Formula; Symmetry; System; Method; Density of states within about 0.2 eV of the Fermi energy [states/eV per atom]; Elastic strain energy [meV per atom]; ⟨σ_∥⟩ (tension positive) [GPa]
YZnSn; P63/mmc; +0.5% biaxial strain in the (0001) plane; HSE06; 0.412; 0.509; 0.710